When trifluoramine oxide (R3m) is calculated with r2SCAN+rVV10, the density is 2.09 g cm⁻³, the decomposition energy ΔEd (compound minus competing phases) is 13 meV atom⁻¹ and the crystal binding energy relative to isolated atoms is 2.65 eV/atom.

When a CaAl2P2(20-21) slab (P63/mmc) is calculated with r²SCAN (remark: may be polar), the surface energy γ is 0.98 J/m2.

We ran r2SCAN+rVV10 on the 99Ru Mössbauer effect in CsRuS2 (C2/m) and found that its Ru isomer shift relative to Ru metal is -0.28 mm/s, its Ru quadrupole coupling constant is -1.08 mm/s, its electric field gradient Vzz at Ru is -13.9 ×10²¹ V/m² and its asymmetry parameter of the electric field gradient at Ru is 0.04.

When RbLuS2 (R-3m) (temperature: 300 K) is calculated with r2SCAN+rVV10, the κL ∥ a (within one 100 nm grain) is 4.4 W/m·K, the intragranular κ_lat along the b axis (grain size 100 nm) is 4.4 W/m·K and the c-axis lattice thermal conductivity of a single 100 nm grain is 2.1 W/m·K.

We ran r²SCAN on titanium monoantimonide (P63/mmc) and found that its intraband plasma frequency is 1.56 eV, its root-mean-square Fermi velocity is 1.98 ×10⁵ m/s, its λ × ρ0 is 45.8 ×10⁻¹⁶ Ω m², its lowest plasma frequency ωp is 0.97 eV, its maximum Drude plasma frequency is 1.79 eV and its ρλ along the most favorable axis is 36.7 ×10⁻¹⁶ Ω m².

When Li2PtSi3 (P63/mmc) is calculated with r²SCAN, the N(EF) is 0.034 per eV per atom.

We ran r2SCAN+rVV10 on Rb3PuCl7 (Cm) and found that its absolute value of the spin moment μS at the Pu site (SOC included) is 3.68 μ_B and its net spin magnetic moment including spin–orbit interaction is 3.85 μB per formula unit.

When the AlB2-type ThNi2(0001)/cubic BAs(111)B interface is calculated with r2SCAN+rVV10, the shortest interfacial contact distance is 1.99 Å and the interface dipole (ID) is -0.23 eV.

When ScNi4Au (F-43m) is calculated with HSE, the calculated band-gap energy is 0.00 eV.

We ran r2SCAN+rVV10 shifted to the HSE06 gap on K2TbScTe4 (P2/m) and found that its n(0) is 2.58, its ε_inf is 6.67, its n at 589 nm is 3.03, its zero-frequency electronic birefringence Δn(0) is 0.225, its birefringence Δn at 589 nm is 0.518 and its direct absorption edge (α = 1 μm⁻¹) is 2.31 eV.

We ran r²SCAN on ThCr2Ge2 (I4/mmm) and found that its imaginary dielectric function ε2 (interband only) at 0.5 eV is 11, its imaginary dielectric function ε2 (interband only) at 0.75 eV is 7.0, its imaginary dielectric function ε2 (interband only) at 1 eV is 16, its imaginary dielectric function ε2 (interband only) at 1.25 eV is 18, its imaginary dielectric function ε2 (interband only) at 1.5 eV is 16 and its imaginary dielectric function ε2 (interband only) at 2 eV is 23.

When SrGa2S2Se2 (Cccm) is calculated with HSE12, the mean atomic volume is 25.6 A^3/atom.